Calculated properties

At the r²SCAN+D4 level, r-BN (space group No. 160) shows a total spin moment per formula unit of 0.00 μB. At the r2SCAN meta-GGA level, Li₅Mn₂Fe₅O₁₂ (space group No. 5) (remark: another spin order may be lower) shows a net magnetic moment of 1.42 μB/formula unit.